Simulation summary

r2SCAN+rVV10 predicts that Tl(IO$_3$)(SeO$_4$) [P$\bar{1}$] has a magnetic moment of 0.00 μB per formula unit.

r2SCAN gives Ba$_5$Nb$_2$O$_9$(O$_2$) [C2/c] a net magnetic moment of 0.00 μB/formula unit.

PBEsol gives CsCl-type NiMn a magnetic moment of 4.31 μB/formula unit.

r2SCAN+rVV10 gives tetragonal chalcocite (Cu$_2$S) a net magnetic moment of 0.00 μB per formula unit.

r2SCAN predicts that Sc2ZrGe3 [Cmcm] has a magnetic moment of 0.00 μB per formula unit.

r2SCAN predicts that D03-ordered Fe$_3$Al has a net moment per formula unit of 6.90 μB.

r2SCAN+rVV10 predicts that VSb3S6 [Pmn21] has a total spin moment of 2.0 μB/formula unit.

RPBE predicts that YMnAs$_2$ [P4/nmm] (remark: another spin order may be lower) has a magnetic moment of 1.96 μB/formula unit.

r2SCANh predicts that Mg3ZnS4 [Cmmm] has a total spin moment of 0.00 μB/formula unit.

WC gives In$_2$RuAlO$_6$ [R$\bar{3}$] (remark: another spin order may be lower) a total spin moment per formula unit of 0.99 μB.

r2SCAN+rVV10 predicts that Ba$_2$Ta$_4$Se$_5$S$_3$ [Cm] has a net moment per formula unit of 0.00 μB.

r2SCAN gives AmRu$_2$P$_2$ [I4/mmm] a net moment per formula unit of 6.76 μB.

PBEsol+U+SOC gives BeMnO$_2$ [I$\bar{4}$2d] (remark: not the ground state) a magnetic moment of 5.00 μB per formula unit.

HSE06 gives RbAc6P5Te2 [P63/mmc] a total spin moment per formula unit of 0.00 μB.

mBJ gives Sr$_2$LuFeO$_6$ [Fm$\bar{3}$m] (remark: not the ground state) a total magnetic moment per formula unit of 3.0 μB.

HSE06 gives Heusler MnCu$_2$Sb (remark: another spin order may be lower) a total spin moment per formula unit of 4.49 μB.

r2SCAN predicts that CoRhGe [Pnma] has a magnetic moment of 1.5 μB per formula unit.

r2SCAN predicts that Rh6In3Sn2B2 [P-62m] has a net magnetisation of 0.00 μB per formula unit.

PBEsol gives CoAgCu$_3$ [R3m] (remark: another spin order may be lower) a magnetic moment of 1.59 μB/formula unit.

r2SCAN gives Mn$_4$Se$_2$STe [I$\bar{4}$2m] (remark: not the ground state) a magnetic moment of 20.0 μB per formula unit.

r2SCAN+rVV10 predicts that BiTi$_2$Se$_6$ [C2/m] has a magnetic moment of 0.00 μB/formula unit.

r2SCAN gives TmPt$_9$Bi$_2$ [P$\bar{3}$m1] (remark: 4f moments left out) a net moment of 0.00 μB/formula unit.

PBEsol predicts that CaCuFeGe2 [I-4m2] (remark: not the ground state) has a net magnetic moment of 2.10 μB/formula unit.

r2SCAN+rVV10 gives NiAs-type ScTe [P63/mmc] a net magnetic moment of 0.00 μB per formula unit.

r2SCAN+rVV10 predicts that Cu$_5$TeS$_4$ [P$\bar{3}$m1] has a magnetic moment per formula unit of 0.00 μB.

r2SCAN+U gives NaMo$_2$O$_4$ [P$\bar{1}$] a total magnetic moment per formula unit of 0.00 μB.

r2SCAN predicts that V$_2$P [Pnma] has a magnetic moment per formula unit of 0.00 μB.

r2SCAN+rVV10 predicts that TaBrCl$_4$ [Pmmn] has a net magnetic moment of 0.00 μB/formula unit.

HSE06 gives MoBr$_3$ [R$\bar{3}$c] (remark: not the ground state; doubtful: two programs disagree under PBEsol) a magnetic moment of 3.0 μB per formula unit.

r2SCAN gives Y7In3N2 [I4/mmm] a magnetic moment of 0.00 μB per formula unit.

r2SCAN gives Cs5Mo4AsO16 [P1] a magnetic moment of 0.00 μB/formula unit.

r2SCAN+rVV10 predicts that Ba3FeS5 [I4/mcm] has a net magnetic moment of 4.00 μB per formula unit.